Computed values

When tetragonal InNaSe₂ [I4̄2d] is calculated with DD-RSH-CAM with spin-orbit coupling, the computed DD-RSH-CAM minimum direct gap minus fundamental gap is 0.00 eV.
We ran DD-RSH-CAM on β-Al2TiO5 [Cmcm] and found that its computed DD-RSH-CAM minimum direct gap minus fundamental gap is 0.24 eV.
When phoenicochroite (CrO₅Pb₂) is calculated with DD-RSH-CAM with spin-orbit coupling, the computed DD-RSH-CAM minimum direct gap minus fundamental gap is 0.35 eV.